Computed values

When Ba3Rh(CN)3 [P6_3/m] is calculated with DFT-r2SCAN, the modulus of rigidity is 21.8 GPa, the modulus of elasticity in tension is 57.5 GPa, the Poisson's ratio ν is 0.32, the density ρ is 4.55 g/cm³, the bulk modulus is 52.4 GPa and the elastic anisotropy (universal index) is 0.90.

We ran r2SCAN+rVV10 on CuC4N10H10Br2 [P-1] and found that its modulus of rigidity is 11.3 GPa, its modulus of elasticity in tension is 28.2 GPa, its Poisson's ratio ν is 0.25, its density ρ is 2.47 g/cm³, its bulk modulus is 17.7 GPa and its elastic anisotropy (universal index) is 2.3.

When Cu2SiSe4 [I-42m] is calculated with DFT-r2SCAN, the modulus of rigidity is 12.9 GPa, the modulus of elasticity in tension is 34.9 GPa, the Poisson's ratio ν is 0.36, the density ρ is 5.06 g/cm³, the bulk modulus is 38.0 GPa and the elastic anisotropy (universal index) is 1.9.

When HfZrO4 [P-4m2] is calculated with r2SCAN+rVV10, the modulus of rigidity is 74 GPa and the modulus of elasticity in tension is 198 GPa.

When BaSr2CaPt [P4/mmm] is calculated with DFT-r2SCAN, the modulus of rigidity is 13.1 GPa, the modulus of elasticity in tension is 33.2 GPa, the Poisson's ratio ν is 0.27, the density ρ is 4.25 g/cm³, the bulk modulus is 23.7 GPa and the elastic anisotropy (universal index) is 0.22.

When La2IrAgZn [P21/m] is calculated with DFT-r2SCAN, the modulus of rigidity is 15.2 GPa, the modulus of elasticity in tension is 41.8 GPa, the Poisson's ratio ν is 0.37, the density ρ is 8.63 g/cm³, the bulk modulus is 52.2 GPa and the elastic anisotropy (universal index) is 1.3.

We ran DFT-r2SCAN on La2Ir4SnSb3 [P-4m2] and found that its modulus of rigidity is 37.0 GPa, its modulus of elasticity in tension is 102 GPa, its Poisson's ratio ν is 0.38, its density ρ is 11.7 g/cm³, its bulk modulus is 141 GPa and its elastic anisotropy (universal index) is 0.50.

When LiV3O4 [Pm-3m] is calculated with DFT-r2SCAN, the modulus of rigidity is 100 GPa and the modulus of elasticity in tension is 257 GPa.

We ran r2SCAN+U on ScV2O6 [Cm] and found that its modulus of rigidity is 32.7 GPa and its modulus of elasticity in tension is 80 GPa.

We ran r2SCAN+rVV10 on Ag2MgSiSe4 [I-42m] and found that its modulus of rigidity is 14 GPa and its modulus of elasticity in tension is 38 GPa.

We ran r2SCAN+rVV10 on Y8PdTe4Se3 [R-3m] and found that its modulus of rigidity is 37.8 GPa, its modulus of elasticity in tension is 95.7 GPa, its Poisson's ratio ν is 0.27, its density ρ is 6.10 g/cm³, its bulk modulus is 68.2 GPa and its elastic anisotropy (universal index) is 1.4.

We ran DFT-r2SCAN on Sr2AuN [Cmcm] and found that its modulus of rigidity is 25 GPa and its modulus of elasticity in tension is 64 GPa.